AMSET (on r2SCAN's bands) run on zircon-type LuVO4 finished: electron drift mobility in the photodiode = 12.6 cm²/Vs, μ_h (photodiode) = 0.9 cm²/Vs
AMSET (on r2SCAN's bands) run on orthorhombic Sr(OH)2 [Pnma] finished: electron drift mobility in the photodiode = 33.5 cm²/Vs, μ_h (photodiode) = 2.0 cm²/Vs